Crystal; Space group; System; Functional; Remark; Result; experimental value
Fe2Ti3Sn(PO4)6; P1; -; r²SCAN+U; -; formation energy -2.6 eV per atom; -
Ba₄PN; P2/m, No. 10; -; r²SCAN+rVV10; -; "elastic constant (C44) 1.1 GPa; elastic constant (C55) 0.1 GPa; elastic constant (C66) 13.5 GPa; elastic constant (C15) 0.0 GPa; elastic constant (C25) 0.5 GPa; elastic constant (C35) 0.3 GPa"; -
Ta₂NbZn; P2₁/m, No. 11; -; r2SCAN; -; resistivity times mean free path along worst axis 15.8 ×10⁻¹⁶ Ω m²; -
Nb₂Cr₃Si; R3̄m, No. 166; -; r2SCAN; -; "field gradient Vzz (Nb) -3.29 ×10²¹ V/m²; field gradient's asymmetry (Nb) 0.00; quadrupole coupling size (Nb) 25.5 MHz; highest NQR line (Nb) 4.24 MHz; field gradient Vzz (Cr) 4.86 ×10²¹ V/m²; field gradient's asymmetry (Cr) 0.94"; -
gold oxychloride (AuOCl); R3̄, No. 148; 300 K; r2SCAN; -; "cubic forces at classical thermal displacements percent of harmonic 15; four phonon percent of heat carrying phonons scattering 9; tunnelling percent of conductivity 5"; -
Gd3Ga5O12; Ia-3d; -; r²SCANh; -; bulk modulus 179 GPa; bulk modulus 171.9 GPa (garnet, single crystal, 298 K, Hill average of single-crystal constants, adiabatic, ultrasonic pulse)
C₁₁H₁₆ClN₅O₂; Cc, No. 9; -; r²SCAN+SOC; -; "valence spin splitting 0.00 meV; conduction spin splitting 1 meV"; -
P4̄2₁c Pd₄Se(100) on top of F4̄3m GaAs(110); -; -; r²SCAN+rVV10 with HSE06 band edges; this method failed a lab check: a barrier's change between two metals on one substrate; "electron barrier 0.60 eV; hole barrier 0.70 eV"; -